Computed values

formula & space group & case & method & remark & result \\
\hline
IrCoPb$_{2}$ intermetallic & P4/mmm, no. 123 & - & WC & - & D(E) averaged from about 0.2 eV below to about 0.2 eV above E$_{F}$ 0.853 states/eV per atom; ⟨v$_{F}$⟩ 3.082 10⁵ m/s; near-E$_{F}$ spin polarization -28.18 %; largest on-site spin moment 1.189 μB \\
RhZn3 & P63/mmc & - & r2SCAN & - & unscreened intraband plasma energy 6.26 eV; lowest of the three principal unscreened plasma energies 5.67 eV; lowest plasmon energy 14.91 eV; localized surface plasmon resonance quality factor −ε$_{1}$/ε$_{2}$ at 633 nm 0.40; solar-weighted absorptance of an optically thick sample 34 %; T$_{lum}$ (film thickness 10 nm) 33 % \\
C15H11N3O3 & Cc & - & r²SCAN+rVV10 shifted to the HSE06 gap & - & calculated absorption threshold measured from the band-gap energy 0.01 eV; optical absorption edge at 10 μm⁻¹ (direct transitions only) 2.76 eV; direct absorption coefficient at 589 nm 0.00 per μm; ideal solar cell efficiency for a 0.5 μm thick absorber with direct absorption only 7.7 % \\
Ti$_{2}$NbPt intermetallic & Fm$\bar{3}$m, no. 225 & - & PBEsol & - & θ$_{D}$ from elastic constants 360.4 K \\
potassium thallium telluride (KTlTe) & Pnma, no. 62 & - & r²SCAN+rVV10 & - & E$_{hull}$ 0.0 meV/atom; E$_{coh}$ 2.71 eV atom⁻¹; mass per unit volume 5.70 g/cm³; SOC-corrected formation energy -0.750 eV atom⁻¹ \\
strontium tin telluride (Sr$_{4}$SnTe$_{5}$) & I4/mmm, no. 139 & - & r²SCAN + SOC & The undoped crystal's own electrons and holes change the coefficient by 10 μV/K or more up to 10¹⁸ per cm³ at 900 K, and the second set's often at heavier doping and lower temperature too. Those values hang on the gap, and on giving electrons and holes the same relaxation time. r2SCAN usually makes a gap too narrow. HSE06 gives these bands a gap of 1.07 eV & thermopower S (undoped, a direction, 600 K) 28 uV/K; thermopower S (undoped, a direction, 900 K) -20 uV/K \\
MgSb2S4 & C2/m & at 300 K & r²SCAN+rVV10 & - & median phonon group velocity (heat-carrying modes, κ$_{max}$ direction) 2.0 km s⁻¹; median lifetime of phonons carrying heat along the best-conducting direction 8.1 ps \\
C$_{16}$H$_{18}$ClNO & P$\bar{1}$, no. 2 & - & r²SCAN+rVV10 shifted to the HSE06 gap & - & refractive index at 589 nm in a direction 28° from the b axis 1.60; n(589 nm) at 40° from the a axis 1.86; n(589 nm) at 47° from c 1.92 \\
NbRu$_{5}$CoAl$_{5}$ intermetallic & I$\bar{4}$m2, no. 119 & - & SevenNet-l3i5 (machine-learned potential) & - & frequency of the lowest Γ-point optical mode (negative values denote imaginary frequencies) 91.78 cm⁻¹ \\
KZn2PuCl8 & R-3 & - & r²SCAN+rVV10 & - & d$_{NN}$(Zn–Cl) 2.18 Å; d$_{NN}$(Pu–Cl) 2.73 Å; d$_{NN}$(K–Cl) 3.59 Å \\
CsCdH & Cmcm & - & r²SCAN+rVV10 & - & mean Cs Bader volume 39.8 Å3; mean Cd Bader volume 31.4 Å3; mean H Bader volume 14.9 Å3 \\
Sr$_{2}$O(CN$_{2}$) & R$\bar{3}$m, no. 166 & lanthanum at the strontium position, growth conditions giving the lowest defect formation energy & r²SCAN with HSE06 band edges & further charges may be stable & E$_{form}$ at the VBM (q = +1) -2.79 eV \\